{"formula": "Tb2Mn11Fe6 intermetallic", "sg": "R-3m", "xc": "GGA-PBE", "unit-cell volume (hexagonal axes, Z = 3) [Å³]": 725.6}